Simulation summary

Compound  Symmetry  Method  Result
Ba5In2Al2IrO13Cl  P6_3/mmc  r²SCAN  CBM effective mass 7.60 m₀
Rb5PSe4F2  Amm2  r2SCAN+rVV10  a-axis electron effective mass 0.56 m₀; effective mass of electrons along the crystallographic b axis 1.1 m₀; me* along c 2.0 m₀